Computed values

Crystal  Symmetry  System  Method  Magnetic-ion contribution to the states at the poorer edge of the DMFT gap (0 if there is no gap or a wide band sets it) [%]
Co2FeSe4  C2/m  double counting: fixed, kelvin: 600  PBEsol+DMFT at 600 K with a fixed double counting  0.0